{"compound": "TaTiC", "space_group": "R3m, no. 160", "method": "r2SCAN", "calculated band gap [eV]": 0.00}
{"compound": "ScPtPd2", "space_group": "P4/mmm, no. 123", "method": "HSE06", "calculated band gap [eV]": 0.00}
{"compound": "BaRh2Zn", "space_group": "R3m", "method": "r2SCAN", "calculated band gap [eV]": 0.00}
{"compound": "CaTlSCl", "space_group": "R3m", "method": "rev-vdW-DF2", "calculated band gap [eV]": 2.50}
{"compound": "Sr2PtAl", "space_group": "R3m, no. 160", "system": "+2% uniaxial strain along [11-20], other dimensions held", "method": "HISS", "calculated band gap [eV]": 0.00}
{"compound": "C13H16N4OS", "space_group": "P-1, no. 2", "method": "HSE06", "calculated band gap [eV]": 3.14}
{"compound": "Cu2ZnSe3", "space_group": "Cc", "method": "HSE06", "calculated band gap [eV]": 0.00}
{"compound": "WO(SO4)2", "space_group": "P2_1/c, no. 14", "method": "HSE06", "calculated band gap [eV]": 5.46}
{"compound": "LaZnSi", "space_group": "P6_3/mmc, no. 194", "method": "HSE06", "calculated band gap [eV]": 0.00}
{"compound": "Ca3V10O25", "space_group": "P1, no. 1", "method": "r2SCAN+U", "calculated band gap [eV]": 0.58}
{"compound": "Sc2Mn4Fe3C3", "space_group": "C2/c, no. 15", "method": "r2SCAN", "calculated band gap [eV]": 0.00}
{"compound": "BaSr23Sn4O32", "space_group": "Cmmm, no. 65", "method": "r2SCANh", "calculated band gap [eV]": 3.57}
{"compound": "BaCaAsH", "space_group": "P6_3mc, no. 186", "method": "evGW0@PBEsol", "calculated band gap [eV]": 2.73}
{"compound": "Rb2KInBr4", "space_group": "P2/m", "system": "+2% uniaxial strain along [001], other dimensions held", "method": "sX-LDA", "calculated band gap [eV]": 3.46}
{"compound": "C4H9NO2Te", "space_group": "P-1, no. 2", "method": "SCAN+rVV10", "calculated band gap [eV]": 2.88}
{"compound": "RbNaAgCl3", "space_group": "P21/m", "method": "HSE06", "calculated band gap [eV]": 4.00}
{"compound": "Pb3Se2Te", "space_group": "Imm2", "system": "on the lattice of Hg3Se2Te", "method": "r2SCAN0", "calculated band gap [eV]": 1.66}
{"compound": "Cs(NH3)OH", "space_group": "P2_1/c, no. 14", "method": "HSE06", "calculated band gap [eV]": 5.86}
{"compound": "AgCuNiF6", "space_group": "P-31c, no. 163", "method": "HSE06", "calculated band gap [eV]": 1.18}
{"compound": "Zr2VIn", "space_group": "P4/mmm, no. 123", "method": "PBEsol+DMFT", "calculated band gap [eV]": 0.00}
{"compound": "Br", "space_group": "Pbcm, no. 57", "method": "B1WC", "calculated band gap [eV]": 2.20}
{"compound": "In3Ga2As2Sb3", "space_group": "C2, no. 5", "method": "HSE06", "calculated band gap [eV]": 0.44}
{"compound": "SnTa2O6", "space_group": "C2/m, no. 12", "method": "HSE06", "calculated band gap [eV]": 3.25}
{"compound": "Ca12AuZn6", "space_group": "Im-3, no. 204", "method": "r2SCAN", "calculated band gap [eV]": 0.00}
{"compound": "SrHBr", "space_group": "P4/nmm, no. 129", "method": "r2SCAN", "calculated band gap [eV]": 4.27}
{"compound": "Mn4FeRu3Ni4Sn4", "space_group": "P-43m", "method": "BEEF-vdW", "calculated band gap [eV]": 0.00}
{"compound": "FrK3Se2", "space_group": "Pmc2_1, no. 26", "method": "r2SCAN+rVV10", "calculated band gap [eV]": 2.33}
{"compound": "BaFe2H6 (10-11)", "space_group": "P6/mmm, no. 191", "system": "6.2 Å film", "method": "HSE06", "calculated band gap [eV]": 0.00}
{"compound": "La2NiN2", "space_group": "I4/mmm, no. 139", "method": "HSE06", "calculated band gap [eV]": 0.00}
{"compound": "Pm(SO4)F", "space_group": "Pnma", "method": "r2SCAN", "remark": "4f levels left out", "calculated band gap [eV]": 6.62}
{"compound": "β-MoSi2", "space_group": "P6_222, no. 180", "method": "G0W0 with spin-orbit coupling", "calculated band gap [eV]": 0.21}
{"compound": "Cd3Al3Sb3SO2", "space_group": "Cm, no. 8", "method": "HSEsol", "calculated band gap [eV]": 0.00}